DFT results

tetragonal Ti2Pt2Ag (P4/mbm, no. 127) by r2SCAN -> magnetic moment 0.4 μB per formula unit
orthorhombic CoNi5 (Cmmm, no. 65) by PBEsol -> magnetic moment 4.78 μB per formula unit
Ta2VPd9 (P4/mmm) by PBEsol (remark: other calculations of this phase find no net moment) -> magnetic moment 3.10 μB per formula unit
trigonal NpH3 (P-3m1, no. 164) by r2SCAN -> magnetic moment 0.00 μB per formula unit
MgCuZn3 (P1) by PBEsol -> magnetic moment 0.00 μB per formula unit
tetragonal Ba2CoFeO6 (I4/mmm, no. 139) by r²SCAN+U -> magnetic moment 7.43 μB per formula unit
BaSrCaAs2 (P21/m) by r2SCAN -> magnetic moment 0.00 μB per formula unit
monoclinic Na2PbO3 (C2/m, no. 12) by PBE -> magnetic moment 0.00 μB per formula unit